PBEsol+DMFT gives RhCo3Ni2 (Amm2, #38) an electronic heat capacity coefficient γ of 120.72 mJ/(mol K²).

PBEsol+DMFT predicts that Nb2WC2 (R3m, #160) has an electronic heat capacity coefficient γ of 6.385 mJ/(mol K²).

PBEsol+DMFT gives Ni4Au (C2/m) an electronic heat capacity coefficient γ of 134.15 mJ/(mol K²).

PBEsol+DMFT predicts that HfV3S3Se5 (Pm, #6) (on the lattice of HfPt3S3Se5) has an electronic heat capacity coefficient γ of 108.19 mJ/(mol K²).

PBEsol+DMFT predicts that a two-dimensional crystal of ZrTi2Te6 (P-31m, #162) (1 layer) has an electronic heat capacity coefficient γ of 13.050 mJ/(mol K²).

PBEsol+DMFT predicts that titanium(IV) selenide (TiSe2) (P63mc, #186) (+0.8% biaxial strain in the (0001) plane) has an electronic heat capacity coefficient γ of 2.022 mJ/(mol K²).

PBEsol+DMFT predicts that Y2TaCo2 (Immm, #71) has an electronic heat capacity coefficient γ of 13.140 mJ/(mol K²).

PBEsol+DMFT predicts that Ru4SiGe (Pmc21) has an electronic heat capacity coefficient γ of 14.706 mJ/(mol K²).